First-principles data

Within hybrid DFT (HSE06), Li2FeSiO4 (space group Pnma) is found to have a calculated energy band gap of 3.74 eV.
Within hybrid DFT (HSE06), Ni4BP (space group C2/c) is found to have a calculated energy band gap of 0.00 eV.
Ca1 P3 (space group C2/m, monoclinic) was studied in DFT (r2SCAN), where its calculated energy band gap equals 0.58 eV.
Within HSE12, ordered W0.5Mo0.5Rh (space group Cmmm, orthorhombic) is found to have a calculated energy band gap of 0.00 eV.